First-principles data

MnRhIr2 [P4/mmm] / DFT (r2SCAN) / net moment 0.00 μB/atom
CeMn4Al8 [I4/mmm] / DFT (r2SCAN) / net moment 0.00 μB/atom
MnCo5Pd2 [I4/mmm] / PBEsol+SOC / net moment 1.59 μB/atom
Mo5Fe [C2/m] / DFT (LDA) / net moment 0.41 μB/atom